At the r2SCAN level, trigonal Nb12Ta6LiC15S6 in P31m shows a net magnetic moment of 0.00 μB/formula unit.
According to r2SCAN+rVV10, tetragonal Mg6Sb2Te3 in I-4m2 has a net magnetic moment of 0.00 μB/formula unit.
At the r2SCAN+rVV10 level, orthorhombic RbCuO4H4 in Amm2 shows a net magnetic moment of 0.00 μB/formula unit.
According to r2SCAN, cubic NbTiH6 in Pm-3 has a net magnetic moment of 0.00 μB/formula unit.
At the r2SCAN level, rhombohedral Au3Cs3Sb2 in R-3m shows a net magnetic moment of 0.00 μB/formula unit.
According to r2SCAN+rVV10, tetragonal AlInAg2Te4 in I-4 has a net magnetic moment of 0.00 μB/formula unit.
At the r2SCAN+D4 level, rhombohedral SbSCl9 in R-3m shows a net magnetic moment of 0.00 μB/formula unit.
At the HSE06 level, tetragonal LaAsO4 in I41/amd shows a net magnetic moment of 0.00 μB/formula unit.
According to r2SCAN, cubic Ir2Fe2O7 in Fd-3m (remark: not the ground state) has a net magnetic moment of 8.00 μB/formula unit.
According to r2SCAN, tetragonal RbLaSiC4N8 in I-4 has a net magnetic moment of 0.00 μB/formula unit.
At the r2SCAN+rVV10 level, orthorhombic SnS2 in Imma shows a net magnetic moment of 0.00 μB/formula unit.
According to r2SCAN, cubic PtMgLiAs in F-43m has a net magnetic moment of 0.00 μB/formula unit.
According to AM05, tetragonal Pb4Fe4LaCa in P4/mmm (remark: another spin order may be lower) has a net magnetic moment of 10.69 μB/formula unit.
At the r2SCAN+rVV10 level, trigonal In7TlN8 in P3m1 shows a net magnetic moment of 0.00 μB/formula unit.
At the r2SCAN level, orthorhombic IrNiCrW in Pmmm shows a net magnetic moment of 1.01 μB/formula unit.
At the r2SCAN+rVV10 level, ZnIn2Cl4 in Pnma shows a net magnetic moment of 0.00 μB/formula unit.